At the r2SCAN meta-GGA level, ScZrInAl in #99 (remark: metallic, and in good metals electrons carry most of the heat) shows a bulk over shear modulus of 1.97, a longitudinal sound speed of 5.15 km/s, a transverse sound speed of 2.84 km/s, a mean sound speed of 3.16 km/s, a Debye temperature of 343 K and a minimum lattice thermal conductivity of 0.80 W/(m K).

According to r2SCAN with HSE06 band edges, the H interstitial in wurtz-stannite Cu2HgSiS4 (growth conditions most conducive to defect formation) has a formation energy with Fermi level in mid gap of 1.56 eV.

At the r2SCAN+U level, MgMnGe2O6 in #15 shows a rms displacement along one axis at 0 K (Mg) of 0.052 Å, a rms displacement along one axis at 0 K (Mn) of 0.043 Å, a rms displacement along one axis at 0 K (Ge) of 0.035 Å and a rms displacement along one axis at 0 K (O) of 0.055 Å.

According to r2SCAN meta-GGA, Sr5Ag2Au in #140 has a mean Bader charge (Sr) of 1.16 e, a mean Bader charge (Ag) of -1.62 e and a mean Bader charge (Au) of -2.37 e.

According to r2SCAN meta-GGA, Hf3FeZn in #69 has a states at Fermi level with spin-orbit coupling of 0.93 per eV per atom and a cohesive energy with spin-orbit coupling of 4.89 eV/atom.

At the SOGGA level, In substituting for Al in V6AlSn in Pm-3 (1 in 4) (remark: doubtful: it includes the strain energy of another functional's geometry) shows a substitution energy of 0.79 eV.

At the r2SCAN meta-GGA level, BiRuS in #14 (at a temperature of 300 K) shows a median free path (heat carriers) of 270 nm, a median speed (heat carriers) of 2.7 km/s and a median lifetime (heat carriers) of 84 ps.

According to r2SCAN+rVV10, a neutral Te vacancy in Sc4Sb3Te in Cmmm (Te-rich) has a unrelaxed formation energy of 4.14 eV and a change of net moment of 0.0 μB.

According to HSE06 hybrid DFT, a Sb substitutional on Mo (site 3 of 3) in ordered W1.5Mo1.5CrN4 in #156 (doped with 11.1% antimony) (remark: doubtful: the cells may be in different spin or electronic states, so their differences needn't come from the stated change) has a density of states within about 0.4 eV of the Fermi level of 0.223 states/eV per atom, a spin polarisation near the Fermi level of -10.00 %, a net spin moment of the cell of 15.99 μB and a largest spin moment on one atom of 2.720 μB.

According to r2SCAN meta-GGA, CaMgAgLa in #216 (remark: without LO-TO splitting) has a top optical phonon of 207 cm⁻¹.

At the r2SCAN meta-GGA level, Sr3Cu2Al7 in R-3m shows an interband ε2 (0.5 eV) of 82, an interband ε2 (0.75 eV) of 45, an interband ε2 (1 eV) of 34, an interband ε2 (1.25 eV) of 29, an interband ε2 (1.5 eV) of 26 and an interband ε2 (2 eV) of 21.

At the r2SCAN meta-GGA level, IrRhIn2 in Fm-3m shows an energy of formation of -0.33 eV per atom.

At the r2SCAN with HSE06 band edges level, a Cl substitutional on O in InVO4-V (4g site at (0.25, 0.12, 0.61), under growth conditions most favorable to the defect) (remark: further charges may be stable) shows a formation energy with Fermi level at valence band top (charge 0) of 2.03 eV.

According to r2SCAN+rVV10, Ni3S2 (10-11) on Pr2O2S (01-11) (remark: this method failed a lab check: work of separation) has a work of separation of 1.03 J/m².

At the r2SCAN meta-GGA level, NaEu(SO4)2 in #11 shows an energy of formation of -2.09 eV per atom.

At the HSE06 hybrid DFT level, TaPdS2 in #166 shows an energy of formation of -0.85 eV per atom.

At the r2SCAN meta-GGA level, B2 DyCd shows a states at the Fermi level of 0.93 per eV per atom.

According to r2SCAN+D3(BJ)-ATM, ordered MgS0.6Se0.2Te0.2 in #44 (P = 0.5 GPa) has a calculated band gap of 2.28 eV.

At the rSCAN level, MgAgAlSe3 in #8 shows a mean electron mass of 0.18 electron masses.

At the r2SCAN+U level, CaMnF6 in R-3 shows a magnetisation of 0.32 T.

At the HSE06+SOC level, electrons in Pb3GeO5 in P21 shows a highest power factor over relaxation time (300 K) of 4.8 ×10¹⁰ W/(m K² s), a highest power factor over relaxation time (600 K) of 13 ×10¹⁰ W/(m K² s) and a highest power factor over relaxation time (900 K) of 22 ×10¹⁰ W/(m K² s).

At the rVV10 level, a nanosheet of ordered GaSe0.5S0.5 in #10 (1L nanosheet) shows a cleavage energy of 0.32 J/m².

At the r2SCAN+rVV10 level, C12H21NO2 in #2 shows a mean Bader charge (C) of 0.15 e, a mean Bader charge (H) of 0.04 e, a mean Bader charge (O) of -0.97 e and a mean Bader charge (N) of -0.65 e.

According to r2SCAN+SOC, Cu3GeN in #221 has a density of states within about 0.2 eV of the Fermi level of 0.460 states/eV per atom.

According to r2SCAN meta-GGA, Y3Mg3Ag2Au in #189 has a bulk modulus of 66 GPa.

According to r2SCAN+rVV10, Sb8S3 in #166 has a net moment of 0.00 μB per atom.

At the r2SCAN+rVV10 level, PbF4 (001) on MgO (100) shows a work of separation of 0.738 J/m², a shortest distance across of 1.99 Å and an interface dipole of 3.18 eV.

According to GW (G₀W₀@r2SCAN), Ba2CrSbO6 in #225 has a calculated least direct gap of 2.66 eV, a calculated band gap with spin-orbit coupling of 2.65 eV, a quasiparticle weight at valence top of 0.72 and a quasiparticle weight at conduction bottom of 0.76.

According to r2SCAN meta-GGA, Mn5PdPt4 in P4/m has a largest atomic moment of 4.06 μB, a magnetisation of 0.00 T, a size of the spin polarisation at Fermi level of 0.00 % and a lead of parallel spins over the best other order of -182 meV per magnetic atom.

At the r2SCAN meta-GGA level, ZrCuAgZn in F-43m shows a volume of 15.9 Å³ per atom.

According to r2SCAN meta-GGA, Ni2CuAuZn4 in #166 has a resistivity times mean free path along worst axis of 10.5 ×10⁻¹⁶ Ω m².

At the r2SCAN meta-GGA level, W2Ru5GaB2 in #127 shows a states at the Fermi level per eV per atom of its element (W 5d) of 0.37, a states at the Fermi level per eV per atom of its element (Ru 4d) of 0.24, a states at the Fermi level per eV per atom of its element (Ga 4s) of 0.008, a states at the Fermi level per eV per atom of its element (Ga 4p) of 0.048 and a states at the Fermi level per eV per atom of its element (B 2p) of 0.047.